r2SCAN predicts that Fe$_2$K$_2$O$_5$Rb$_4$ in C2/m has a magnetic moment of 0.00 μB/formula unit.

HSE06 predicts that AlFe$_8$Ga$_2$Zn in P-1 (remark: another spin order may be lower) has a magnetic moment of 21.15 μB/formula unit.

PBEsol predicts that BiCu$_2$NbO$_6$ in R-3 (remark: another spin order may be lower) has a magnetic moment of 2.0 μB/formula unit.

r2SCAN gives Ni3ZnAs2 in P6/mmm a magnetic moment of 0.00 μB/formula unit.

r2SCAN gives lithium chloride (LiCl) in P6$_3$/mmc a magnetic moment of 0.00 μB/formula unit.

HSE06+D3 predicts that B$_3$P$_2$S in R-3m has a magnetic moment of 0.00 μB/formula unit.

r2SCAN+rVV10 gives PaCI3 in C2/m (remark: the magnetic order is undecided) a magnetic moment of 1.0 μB/formula unit.

r2SCAN+rVV10 gives Ba2CrCl6 in P-1 a magnetic moment of 0.00 μB/formula unit.

r2SCAN gives C$_8$Hf$_{12}$Sb$_9$ in R-3m a magnetic moment of 0.00 μB/formula unit.

r2SCAN gives AuMgNa in Pnma a magnetic moment of 0.00 μB/formula unit.

PBE predicts that Al$_5$Cu$_5$Si$_2$Ta$_6$ in C2/m has a magnetic moment of 0.00 μB/formula unit.

r2SCAN+U gives Ni$_3$O$_{14}$P$_4$Pb in P2$_1$/c a magnetic moment of 0.00 μB/formula unit.

r2SCAN gives CHfPTa in Pm a magnetic moment of 0.00 μB/formula unit.

r2SCAN+rVV10 gives Al$_2$InSb$_3$ in P-4m2 a magnetic moment of 0.00 μB/formula unit.

r2SCAN predicts that AlMn$_3$Zr$_2$ in P6$_3$/mmc has a magnetic moment of 0.00 μB/formula unit.

r2SCAN predicts that InO$_5$TiY in Pnma has a magnetic moment of 0.00 μB/formula unit.

r2SCAN gives Al$_2$Au$_2$O$_5$Sr$_3$ in I2$_1$3 a magnetic moment of 0.00 μB/formula unit.

r2SCAN gives LiCo7 in Im-3m a magnetic moment of 12.91 μB/formula unit.

r2SCAN gives Al$_9$Co$_4$Ti$_{11}$ in Cmmm a magnetic moment of 0.00 μB/formula unit.

r2SCAN gives Pd2Bi in I4/mmm a magnetic moment of 0.00 μB/formula unit.

r2SCAN predicts that GeLi$_5$Si in R3m has a magnetic moment of 0.00 μB/formula unit.

r2SCAN gives Cr$_4$MgS$_8$ in R-3m a magnetic moment of 10.0 μB/formula unit.

PBEsol predicts that Fe3IrPt3Ni in P2/m (remark: another spin order may be lower) has a magnetic moment of 10.48 μB/formula unit.

r2SCAN gives full-Heusler HfRu$_2$Sn a magnetic moment of 0.00 μB/formula unit.

LDA predicts that AsIrO$_8$Tl$_2$ in Cmmm (remark: doubtful: the smearing may have much effect on the result; another spin order may be lower) has a magnetic moment of 0.70 μB/formula unit.

r2SCAN predicts that Ag$_8$Cr in I4/mmm has a magnetic moment of 4.65 μB/formula unit.

r2SCAN gives Na$_2$O$_6$TeV in Ima2 a magnetic moment of 0.00 μB/formula unit.

r2SCAN predicts that Ti2Fe4BeAl in P4/mmm has a magnetic moment of 5.8 μB/formula unit.

PBEsol gives Co$_7$Ti$_2$ in Fmmm a magnetic moment of 7.35 μB/formula unit.

r2SCAN gives V5NiGe2 in I4/mcm a magnetic moment of 0.00 μB/formula unit.

HSE06 gives BiLu$_2$O$_2$ in P-3m1 a magnetic moment of 0.00 μB/formula unit.

r2SCAN+rVV10 predicts that In3AlCl6 in Cmc21 has a magnetic moment of 0.00 μB/formula unit.